lutetium fluoride (LuF3) [P63/mmc]
functional: PBEsol
conventional cell volume (8 atoms): 87.64 Å³

AuSn3Sb6 [R-3m]
functional: r2SCAN
cell volume V (hexagonal axes): 836.7 Å³
number of formula units Z: 3

face-centered cubic nickel
functional: r2SCAN
conventional cell volume (4 atoms): 42.09 Å³

Sr2Sn [Pnma]
functional: HSE06
volume of the conventional unit cell (Z = 4): 461.2 Å³

Sr2OsO2S2 [Imm2]
functional: PBE
volume of the conventional unit cell: 261.1 Å³
number of formula units Z: 2

SrAg2In [F-43m]
functional: PET-OMAD-S (machine-learned potential)
cell volume V (Z = 4): 369.6 Å³

Mn3Ni2Zn [C2/m]
functional: r2SCAN
unit cell volume: 149.9 Å³
number of formula units Z: 2
volume per atom: 12.49 Å³

MgBi2O4 [C2/m]
functional: SevenNet-l3i5 (machine-learned potential)
volume of the conventional unit cell (Z = 2): 206.1 Å³
volume per atom: 14.72 Å³

Zr3Zn2Sn [P4/mmm]
functional: SOGGA
cell volume: 113.5 Å³
number of atoms in the cell: 6

fluorite calcium fluoride
functional: PBEsol
conventional cell volume: 159.7 Å³
number of formula units Z: 4

La2Ag3InAl4 [P-4m2]
functional: r2SCAN
volume of the unit cell (Z = 1): 218.5 Å³

Zr4Ta4Se3S [I4mm]
functional: HSE06+D3(BJ)
unit-cell volume: 440.5 Å³
number of atoms in the cell: 24

MnTa3Se6 [P6322]
functional: r²SCAN+rVV10
unit cell volume (20 atoms): 409.6 Å³

EuMn2Sb2 [P3m1]
functional: vdW-DF2
unit cell volume: 142.5 Å³
number of atoms in the cell: 5

Sb3AsTe6 [P21/m]
functional: r²SCAN+rVV10
conventional cell volume: 672.2 Å³
number of atoms in the cell: 20

Al3P2As [P-3m1]
functional: PBEsol
unit cell volume: 100.3 Å³
number of formula units Z: 1
volume per atom: 16.71 Å³

TiSiO4 [Fmmm]
functional: SevenNet-0 (machine-learned potential)
unit cell volume (48 atoms): 1034 Å³

AgLi2AcBi2 [P-3m1]
functional: PBEsol
volume of the conventional unit cell (Z = 1): 147.3 Å³

La3Mn4Sn4 [Immm]
functional: r2SCAN
conventional cell volume: 546.0 Å³
number of formula units Z: 2

rubidium azide (RbN3) [R-3m]
functional: PBEsol
volume of the conventional unit cell (hexagonal axes): 276.9 Å³
number of atoms in the cell: 12

MgRuSi2O6 [C2/m]
functional: HSE03
volume of the unit cell (Z = 2): 215.0 Å³

TmPdGe [Imm2]
functional: PBE
unit-cell volume (Z = 4): 230.0 Å³

Sr2PdPtBi2 [Pc]
functional: HSE06
cell volume V (Z = 2): 343.9 Å³

BaZnAgSnGe [Imm2]
functional: HSEsol
volume of the unit cell (Z = 2): 235.5 Å³

Ga7GeAs3S4 [Pm]
functional: r²SCAN+rVV10
volume of the unit cell (Z = 1): 331.5 Å³

ZrGeSiO6 [P2]
functional: PET-MAD-S 1.6 (machine-learned potential)
volume of the unit cell (9 atoms): 163.0 Å³
volume per atom: 18.11 Å³

Ta3Nb4Rh [P4/mmm]
functional: r2SCAN
conventional cell volume (8 atoms): 139.7 Å³

rhombohedral sodium niobate [R3c]
functional: SevenNet-l3i5 (machine-learned potential)
cell volume V (hexagonal axes, Z = 6): 377.7 Å³

AgHg2GaSe3S [Cm]
functional: r2SCAN
unit cell volume: 419.7 Å³
number of atoms in the cell: 16

YGaO2Te [P4mm]
functional: PBEsol
cell volume (5 atoms): 89.60 Å³
volume per atom: 17.92 Å³

Zr4GeC2Se [P-6m2]
functional: MACE-MPA-0 (machine-learned potential)
unit cell volume (8 atoms): 132.7 Å³

magnesium sulfide (MgS) [Cmc21]
functional: PET-OMAD-S (machine-learned potential)
volume of the unit cell: 180.3 Å³
number of atoms in the cell: 8
volume per atom: 22.54 Å³